DFT results

Fe2AlSi (P4/mmm)
functional: DFT (PBEsol)
cell volume V: 43.12 Å³
number of formula units Z: 1

CaPd2GeAs (Fmm2, orthorhombic)
functional: DFT (PBEsol)
unit cell volume: 368.6 Å³
number of atoms in the cell: 20
volume per atom: 18.43 Å³

HgIn4P4Se (R3m, rhombohedral)
functional: r2SCAN meta-GGA
unit cell volume (hexagonal axes, Z = 3): 791.8 Å³

ZnMo2O7 (Pa-3)
functional: r2SCAN meta-GGA
volume of the conventional unit cell: 704.8 Å³
number of atoms in the cell: 40
volume per atom: 17.62 Å³

BaSrCaWO6 (Cm, monoclinic)
functional: r2SCAN+rVV10
volume of the unit cell: 284.4 Å³
number of atoms in the cell: 20

Be4Se3O (P-43m, cubic)
functional: r2SCAN+rVV10
unit cell volume (Z = 1): 112.1 Å³

Hf2CrPt (P4/mmm, tetragonal)
functional: OFR2
unit cell volume: 67.15 Å³
number of formula units Z: 1

Cs5CuSbAs (R3m, rhombohedral)
functional: HSE06 hybrid DFT
unit cell volume (hexagonal axes): 1021 Å³
number of formula units Z: 3
volume per atom: 42.55 Å³

GaAl2As2Sb (Cm, monoclinic)
functional: PET-OMat-S (machine-learned potential)
conventional cell volume: 308.3 Å³
number of formula units Z: 2

ScMnBe4 (F-43m, cubic)
functional: r2SCAN meta-GGA
unit-cell volume (24 atoms): 261.6 Å³
volume per atom: 10.90 Å³

Ga4As3P (Pmm2, orthorhombic)
functional: GFN1-xTB (tight binding)
unit cell volume: 188.7 Å³
number of formula units Z: 1

Ge2TeS2 (Cc)
functional: HSE06 hybrid DFT
conventional cell volume (20 atoms): 718.7 Å³

Tl3Na6SbAs2O12 (I222, orthorhombic)
functional: r2SCAN meta-GGA
cell volume V (Z = 2): 763.4 Å³
volume per atom: 15.90 Å³

scandium monotelluride (ScTe) (Fm-3m, cubic)
functional: r2SCAN meta-GGA
cell volume V (8 atoms): 203.9 Å³

Pb2SnZr3O9 (P-3m1)
functional: DFT (PBEsol)
unit cell volume: 214.3 Å³
number of formula units Z: 1
volume per atom: 14.29 Å³

Ba2CuO4 (I4/mmm, tetragonal)
functional: DFT (PBEsol)
volume of the unit cell (Z = 2): 202.2 Å³

ZrV8W3 (P3m1, trigonal)
functional: r2SCAN meta-GGA
unit cell volume (12 atoms): 175.6 Å³
volume per atom: 14.63 Å³

YSc2InN4 (I4/mmm, tetragonal)
functional: DFT (PBE)
volume of the conventional unit cell (16 atoms): 206.5 Å³

MoTe16Se7O56 (Cm, monoclinic)
functional: HSE06+D3
unit cell volume (Z = 2): 2411 Å³

PbGe(PO4)2 (C2/c, monoclinic)
functional: r2SCAN meta-GGA
unit cell volume: 604.3 Å³
number of atoms in the cell: 48
volume per atom: 12.59 Å³

AlB2-type ScZn2
functional: r2SCAN meta-GGA
unit cell volume: 51.30 Å³
number of formula units Z: 1

SrAu2In5 (C2/m)
functional: DFT (PBEsol)
conventional cell volume: 388.7 Å³
number of formula units Z: 2
volume per atom: 24.29 Å³

beta-MoB2 (R-3m)
functional: r2SCAN meta-GGA
conventional cell volume (hexagonal axes): 164.2 Å³
number of formula units Z: 6

tungsten(V) oxytrichloride (WOCl3) (Immm, orthorhombic)
functional: r2SCAN+rVV10
unit-cell volume (Z = 4): 445.6 Å³
volume per atom: 22.28 Å³